First-principles data

AlSe4W (#65)
functional: SevenNet-l3i5 (machine-learned potential)
cell volume V (Z = 2): 279.7 Å³
volume per atom: 23.31 Å³

WMoSeTe3 (Pm)
functional: PBE+D3(BJ)
cell volume V: 280.1 Å³
number of atoms in the cell: 12

AlB3N4 (#215)
functional: PBEsol
cell volume V: 55.73 Å³
number of atoms in the cell: 8
volume per atom: 6.967 Å³

Al6Ca6Ga6Hf6La6O48SbSc (#148)
functional: r2SCANh
cell volume V (hexagonal axes, 240 atoms): 3089 Å³

Al6AsP5 (#8)
functional: PET-MAD-S 1.6 (machine-learned potential)
cell volume V: 501.4 Å³
number of formula units Z: 2

Se2Ta (#194)
functional: LDA
cell volume V: 124.9 Å³
number of formula units Z: 2
volume per atom: 20.82 Å³

HP-Bi2O3
functional: HSE06
cell volume V (Z = 4): 326.6 Å³

MoTa2 (#164)
functional: PBEsol
cell volume V (Z = 2): 100.4 Å³

S3Y2 (#15)
functional: r2SCAN+SOC
cell volume V: 517.4 Å³
number of formula units Z: 4
volume per atom: 25.87 Å³

Ca3O8V2 (#5)
functional: PET-OMAD-S (machine-learned potential)
remark: doubtful
cell volume V: 332.2 Å³
number of formula units Z: 2
volume per atom: 12.78 Å³

CdZnCl4 (Pc)
functional: r2SCAN+rVV10
cell volume V: 300.4 Å³
number of atoms in the cell: 12

Ag7CmV7MoO8F32 (#1)
functional: r2SCAN
cell volume V (56 atoms): 733.6 Å³